| Crystal | Space group | Functional | Result |
|---|---|---|---|
| Ba2Mg2Sb2O | P6_3/mmc | r²SCAN+rVV10 | elastic constant (C11) 83.0 GPa; elastic constant (C12) 35.7 GPa; elastic constant (C13) 25.1 GPa; elastic constant (C33) 73.8 GPa; elastic constant (C44) 36.7 GPa |
| intermetallic HfRuPtCu | Pmmm | DFT-r2SCAN | elastic constant (C11) 284 GPa; elastic constant (C12) 197 GPa; elastic constant (C13) 184 GPa; elastic constant (C22) 283 GPa; elastic constant (C23) 145 GPa; elastic constant (C33) 314 GPa |
| strontium gallium nitride (Sr3Ga3N5) | P-1 | DFT-r2SCAN | elastic constant (C44) 61.8 GPa; elastic constant (C55) 47.3 GPa; elastic constant (C66) 54.9 GPa; elastic constant (C14) -10.3 GPa; elastic constant (C15) 1.7 GPa; elastic constant (C16) -5.7 GPa |
| intermetallic Ga8Al3 | C2/m | DFT-r2SCAN | elastic constant (C11) 74.0 GPa; elastic constant (C12) 68.9 GPa; elastic constant (C13) 58.0 GPa; elastic constant (C22) 63.7 GPa; elastic constant (C23) 61.3 GPa; elastic constant (C33) 77.8 GPa |
| scandium magnesium oxide (Sc3MgO) | Pmmm | DFT-r2SCAN | elastic constant (C44) 70.7 GPa; elastic constant (C55) 21.1 GPa; elastic constant (C66) 76.3 GPa |
| Hg3Se2S | Cc | r²SCAN+rVV10 | elastic constant (C44) 11.0 GPa; elastic constant (C55) 10.9 GPa; elastic constant (C66) 15.6 GPa; elastic constant (C15) 6.4 GPa; elastic constant (C25) -6.2 GPa; elastic constant (C35) -0.1 GPa |
| calcium nickel platinum oxide (Ca2NiPtO6) | C2/m | r²SCAN+U | elastic constant (C46) -9.4 GPa |
| C2H6O2S | Cmcm | r²SCAN+rVV10 | elastic constant (C11) 26.9 GPa; elastic constant (C12) 7.6 GPa; elastic constant (C13) 7.5 GPa; elastic constant (C22) 34.0 GPa; elastic constant (C23) 10.3 GPa; elastic constant (C33) 19.1 GPa |
| C9H10O4 | P1 | r²SCAN+rVV10 | elastic constant (C24) -1.1 GPa; elastic constant (C25) 2.5 GPa; elastic constant (C26) -3.2 GPa; elastic constant (C34) -0.8 GPa; elastic constant (C35) 26.3 GPa; elastic constant (C36) 0.5 GPa |
| lanthanum indium sulfide (LaInS3) | P2_1/m | DFT-r2SCAN | elastic constant (C11) 88.9 GPa; elastic constant (C12) 37.0 GPa; elastic constant (C13) 57.0 GPa; elastic constant (C22) 124 GPa; elastic constant (C23) 62.3 GPa; elastic constant (C33) 133 GPa |
| intermetallic Sr2Ag3Au | Cm | DFT-r2SCAN | elastic constant (C11) 76.0 GPa; elastic constant (C12) 41.1 GPa; elastic constant (C13) 34.0 GPa; elastic constant (C22) 89.4 GPa; elastic constant (C23) 43.3 GPa; elastic constant (C33) 68.3 GPa |
| C8H6AgN3 | P2_1/c | r²SCAN+rVV10 | elastic constant (C11) 118 GPa; elastic constant (C12) 11.1 GPa; elastic constant (C13) 8.7 GPa; elastic constant (C22) 17.0 GPa; elastic constant (C23) 14.1 GPa; elastic constant (C33) 18.2 GPa |
| barium gadolinium chloride (BaGdCl5) | C2/c | r²SCAN+rVV10 | elastic constant (C11) 75.1 GPa; elastic constant (C12) 31.6 GPa; elastic constant (C13) 34.8 GPa; elastic constant (C22) 74.1 GPa; elastic constant (C23) 29.0 GPa; elastic constant (C33) 66.8 GPa |
| calcium nitride (CaN2) | C2/c | DFT-r2SCAN | elastic constant (C44) 64.0 GPa; elastic constant (C55) 38.2 GPa; elastic constant (C66) 48.8 GPa; elastic constant (C15) -18.8 GPa; elastic constant (C25) 22.3 GPa; elastic constant (C35) 2.0 GPa |
| intermetallic ScRh4ZnGa2 | P4/mmm | DFT-r2SCAN | elastic constant (C11) 316 GPa; elastic constant (C12) 121 GPa; elastic constant (C13) 141 GPa; elastic constant (C33) 304 GPa; elastic constant (C44) 93.8 GPa; elastic constant (C66) 87.0 GPa |
| YZrB4 | Immm | DFT-r2SCAN | elastic constant (C11) 473 GPa; elastic constant (C12) 49.2 GPa; elastic constant (C13) 95.6 GPa; elastic constant (C22) 479 GPa; elastic constant (C23) 93.7 GPa; elastic constant (C33) 398 GPa |
| molybdenum aluminum boride (MoAlB4) | Immm | DFT-r2SCAN | elastic constant (C44) 145 GPa; elastic constant (C55) 120 GPa; elastic constant (C66) 185 GPa |
| V4Mo3Rh | Pmmm | DFT-r2SCAN | elastic constant (C11) 395 GPa; elastic constant (C12) 163 GPa; elastic constant (C13) 163 GPa; elastic constant (C22) 355 GPa; elastic constant (C23) 208 GPa; elastic constant (C33) 356 GPa |
| Ba2Ag2TeSF2 | P4mm | DFT-r2SCAN | elastic constant (C11) 96.2 GPa; elastic constant (C12) 26.4 GPa; elastic constant (C13) 41.1 GPa; elastic constant (C33) 60.2 GPa; elastic constant (C44) 28.6 GPa; elastic constant (C66) 17.9 GPa |
| Ag5ScSe4 | C2/m | DFT-r2SCAN | elastic constant (C44) 17.1 GPa; elastic constant (C55) 11.2 GPa; elastic constant (C66) 5.3 GPa; elastic constant (C15) -5.6 GPa; elastic constant (C25) -2.6 GPa; elastic constant (C35) -2.1 GPa |
| Cs(H3PO4)(H2PO4) | P2_1/c | DFT-r2SCAN | elastic constant (C44) 7.5 GPa; elastic constant (C55) 3.3 GPa; elastic constant (C66) 6.2 GPa; elastic constant (C15) 0.2 GPa; elastic constant (C25) 2.5 GPa; elastic constant (C35) -3.9 GPa |
| barium platinum gallium germanide (Ba2Pt6GaGe) | R-3m | DFT-r2SCAN | elastic constant (C11) 181 GPa; elastic constant (C12) 94.7 GPa; elastic constant (C13) 79.4 GPa; elastic constant (C33) 156 GPa; elastic constant (C44) 17.2 GPa; elastic constant (C14) -9.7 GPa |
| Pb2TiO(SeO3)2ClF | P2_1 | DFT-r2SCAN | elastic constant (C44) 25.8 GPa; elastic constant (C55) 24.5 GPa; elastic constant (C66) 30.3 GPa; elastic constant (C15) 8.0 GPa; elastic constant (C25) 5.8 GPa; elastic constant (C35) 6.0 GPa |
| strontium copper hafnium sulfide (Sr2Cu2HfS5) | C2/m | DFT-r2SCAN | elastic constant (C44) 29.9 GPa; elastic constant (C55) 32.6 GPa; elastic constant (C66) 44.8 GPa; elastic constant (C15) 0.4 GPa; elastic constant (C25) 1.4 GPa; elastic constant (C35) -2.7 GPa |
| yttrium chromium carbide (Y2CrC2) | C2/m | DFT-r2SCAN | elastic constant (C44) 53.0 GPa; elastic constant (C55) 68.4 GPa; elastic constant (C66) 59.5 GPa; elastic constant (C15) 5.2 GPa; elastic constant (C25) -8.8 GPa; elastic constant (C35) 17.9 GPa |
| intermetallic Mo3NiRh4 | I4/mmm | DFT-r2SCAN | elastic constant (C11) 388 GPa; elastic constant (C12) 232 GPa; elastic constant (C13) 219 GPa; elastic constant (C33) 414 GPa; elastic constant (C44) 161 GPa; elastic constant (C66) 203 GPa |
| Ca3Fe7Si6O24 | P1 | r²SCAN+U | elastic constant (C24) 0.5 GPa; elastic constant (C25) -0.5 GPa; elastic constant (C26) 7.6 GPa; elastic constant (C34) -0.4 GPa; elastic constant (C35) 0.0 GPa; elastic constant (C36) -5.9 GPa |
| CAs2O5 | P1 | r²SCAN+rVV10 | elastic constant (C45) 12.2 GPa; elastic constant (C46) 9.6 GPa; elastic constant (C56) 3.7 GPa |
| titanium chromium boride (Ti3CrB4) | Pmmm | DFT-r2SCAN | elastic constant (C11) 564 GPa; elastic constant (C12) 95.1 GPa; elastic constant (C13) 58.6 GPa; elastic constant (C22) 404 GPa; elastic constant (C23) 90.5 GPa; elastic constant (C33) 496 GPa |
| plumboselite (Pb3O2(SeO3)) | - | r²SCAN+rVV10 | elastic constant (C44) 15.5 GPa; elastic constant (C55) 17.9 GPa; elastic constant (C66) 25.8 GPa |
| hafnium zirconium platinum antimonide (HfZr2Pt4Sb4) | I-42m | DFT-r2SCAN | elastic constant (C11) 183 GPa; elastic constant (C12) 96.8 GPa; elastic constant (C13) 95.5 GPa; elastic constant (C33) 182 GPa; elastic constant (C44) 58.2 GPa; elastic constant (C66) 66.4 GPa |
| CrPSe4 | C2/m | r²SCAN+rVV10 | elastic constant (C11) 108 GPa; elastic constant (C12) 32.2 GPa; elastic constant (C13) 12.5 GPa; elastic constant (C22) 70.6 GPa; elastic constant (C23) 11.8 GPa; elastic constant (C33) 29.1 GPa |